When Cd3MgSb8 (C222, no. 21) (temperature: 600, bands: hse06, carriers: holes, doping: 19) is calculated with AMSET without the carriers' screening of phonons (r2SCAN's bands fitted to HSE06's, with spin-orbit coupling), the inverse hole lifetime due to polar phonons in the impurity-free crystal at 600 K is 75.5 per ps and the thermoelectric power from AMSET for 10¹⁹ holes/cm³ at 600 K is 434 μV K⁻¹.